Simulation summary

Crystal & Space group & Theory & Volume of the conventional unit cell (24 atoms) [Å³] \\
\hline
Ag2HfO3 & C2/m & r2SCANh & 359.0 \\